First-principles data

La2Si2As2P3H [#4] by DFT (r2SCAN) -> E_compound − E_competing phases 12 meV atom⁻¹
Pt3Sn2 [Cmcm] by DFT (r2SCAN) (remark: with spin-orbit coupling) -> E_compound − E_competing phases 33 meV atom⁻¹
V2TiO6 [#12] by r2SCAN+U -> E_compound − E_competing phases 7 meV atom⁻¹
ordered PbZr0.4Ti0.6O3 [#25] by DFT (r2SCAN) (remark: with spin-orbit coupling) -> E_compound − E_competing phases 34 meV atom⁻¹